Calculated properties

Q: What does the study of adsorption in HSE06+D4 (starting from r2SCAN's structures) give for a (01-11) slab of hexagonal lanthanum oxide?
A: The ΔE_F* (HSE06+D4) is 0.479 eV.

Q: What does r2SCAN+SOC give for CrNi5 (Cmmm)?
A: The spin magnetization is 0.91 T.

Q: What does r²SCAN give for MgNiY (C2/m)?
A: The reflectivity at 450 nm is 54 %, the reflectivity at 550 nm is 55 %, the reflectivity at 633 nm is 61 % and the reflectivity at 650 nm is 62 %.

Q: What does HSE give for the (10-10) surface of NiAs-type NbS (P63/mmc) (8.5 Å film) (remark: doubtful: it includes the strain energy of another functional's geometry)?
A: The specific surface energy is 0.99 J/m².

Task: estimate the r²SCAN result for PdTiZr (I4mm).
Answer: bulk modulus K 137 GPa

Task: estimate the GGA-PBEsol result for CoSeS (Pmn21) (spins ferromagnetic).
Answer: ΔH$_f$ -0.43 eV per atom

Task: estimate the HSE result for Ba$_3$Cu$_4$Sb$_4$ (P-1) (remark: doubtful).
Answer: electronic density of states near the Fermi level (within about 0.4 eV) 0.127 states/eV per atom

Q: What does r²SCAN give for Br$_5$ClInLi$_2$Rb (P1)?
A: The d$_{max}$ from Rb to its first coordination shell is 3.518 angstrom.

Task: estimate the r2SCAN+rVV10 result for SbTbZr (I4/mmm).
Answer: Tb-5d N(E$_F$) per eV per Tb atom 1.18, Zr-4d N(E$_F$) per eV per Zr atom 1.15, Sb-5s N(E$_F$) per eV per Sb atom 0.011 and Sb-5p N(E$_F$) per eV per Sb atom 0.10

Task: estimate the r2SCAN+rVV10 result for monoclinic LaTaO$_4$ (100) on cubic GaP (110).
Answer: interfacial work of separation 1.06 J/m², shortest nearest-neighbour distance across the interface 1.98 angstrom and dipole potential step across the interface -2.40 eV

Q: What does r²SCAN give for Cu$_2$GaSSe$_2$ (Cc)?
A: The elastic tensor component C$_{11}$ is 123 GPa, the elastic tensor component C$_{12}$ is 56.4 GPa, the elastic tensor component C$_{13}$ is 49.2 GPa, the elastic tensor component C$_{22}$ is 117 GPa, the elastic tensor component C$_{23}$ is 53.1 GPa and the elastic tensor component C$_{33}$ is 125 GPa.

Q: What does r²SCAN give for Ca2Zr7O16 (R-3)?
A: The average Ca vibrational frequency ω$_{av}$ is 187 1/cm, the average Zr vibrational frequency ω$_{av}$ is 228 1/cm and the average O vibrational frequency ω$_{av}$ is 433 1/cm.